Computed values

orthorhombic Zr2N2Te in Immm
functional: r2SCAN
modulus of rigidity: 51.2 GPa
elastic modulus: 134 GPa
Poisson coefficient: 0.31
D_calc: 5.71 g/cm3
B: 116 GPa
universal elastic anisotropy index: 2.7

triclinic C3H12NNaO8P2 in P-1, V_O, Wyckoff 2i, at 0.4 0.34 0.58 in direct coordinates
functional: DD-RSH-CAM
(0/2−) thermodynamic transition level above the valence band edge: 7.40 eV
(0/2−) thermodynamic transition level below the conduction band edge: 1.96 eV

orthorhombic IrY2LaO7 in Cmcm
functional: r2SCAN
E_form: -2.94 eV atom⁻¹

hexagonal NiZr5As3 in P63/mcm
functional: r2SCAN
CIELAB lightness L*: 77
color coordinate a*: -2
b*: 7
metric chroma C*_ab: 7

BaCuScTe2Se in Cmcm
functional: r²SCAN and r²SCAN+rVV10
static dielectric constant: 19.6

monoclinic Al2InSb3 in Cc, Sb_i
functional: HSE06
remark: further charges may be stable
(3+/2+) thermodynamic transition level above the valence band edge: 0.28 eV
(3+/2+) thermodynamic transition level below the conduction band edge: 1.34 eV
(2+/+) thermodynamic transition level above the valence band edge: 0.32 eV
(2+/+) thermodynamic transition level below the conduction band edge: 1.30 eV
(+/0) thermodynamic transition level above the valence band edge: 0.34 eV
(+/0) thermodynamic transition level below the conduction band edge: 1.28 eV

tetragonal CuAgPSe4 in I-4, temp. 300 K
functional: r²SCAN+rVV10
remark: metallic, and in good metals electrons carry most of the heat; the lattice part leaves out scattering by electrons, so may be too high
phonon thermal conductivity along the a axis: 0.83 W/(m K)
κ_ph ∥ b: 0.83 W/(m K)
lattice thermal conductivity along the c axis: 0.81 W/(m K)

Ba4Bi2P in C2/m
functional: r²SCAN+rVV10
n(Ba 5p) per atom summed over filled states: 6.0
centre of gravity of the occupied Ba 5p states with respect to the top of the valence band: -13.97 eV
n(Bi 6s) per atom summed over filled states: 1.9
centre of gravity of the occupied Bi 6s states with respect to the top of the valence band: -10.08 eV
n(Bi 6p) per atom summed over filled states: 4.6
centre of gravity of the occupied Bi 6p states with respect to the top of the valence band: -1.57 eV

monoclinic Ni2TaTeSe2 in P21/m
functional: r²SCAN+rVV10
CIELAB lightness L*: 68
color coordinate a*: 0.00
b*: -2
metric chroma C*_ab: 2

triclinic In3TlH4S4 in P1
functional: LDA
electron band mass: 0.28 m₀

hexagonal CuPtPa in P63/mmc
functional: r2SCAN
wavelength at the reflectance minimum: 530 nm
reflectance at the local minimum of the reflection spectrum: 48 %

orthorhombic GaIr2Sc2 in Immm
functional: r2SCAN
E_form: -0.96 eV atom⁻¹